At the r2SCAN level, Mg3MnRh3 (R-3m) shows a formation energy relative to the convex hull of 51 meV per atom, an energy of cohesion of 3.93 eV atom⁻¹, an electronic DOS g(EF) of 0.41 per eV per atom, a γ_bare of 6.72 mJ/(mol K²) and a ρ of 6.32 g/cm³.
According to r2SCAN, Ag2AuZn6 (C2/m) has a formation energy relative to the convex hull of 84 meV per atom, an energy of cohesion of 2.02 eV atom⁻¹, an electronic DOS g(EF) of 0.29 per eV per atom, a γ_bare of 6.03 mJ/(mol K²), a ρ of 9.11 g/cm³ and a ΔEf with SOC of -0.028 eV atom⁻¹.
According to r2SCAN, Sr2MgPd4Ga3 (P-4m2) has a formation energy relative to the convex hull of 14 meV per atom, an energy of cohesion of 3.75 eV atom⁻¹, an electronic DOS g(EF) of 0.49 per eV per atom, a γ_bare of 11.5 mJ/(mol K²) and a ρ of 6.81 g/cm³.
At the r²SCAN+U+rVV10 level, Li2AgMnBr6 (P1) shows a formation energy relative to the convex hull of 34 meV per atom, an electronic DOS g(EF) of 0.19 per eV per atom, a γ_bare of 4.5 mJ/(mol K²) and a ρ of 4.50 g/cm³.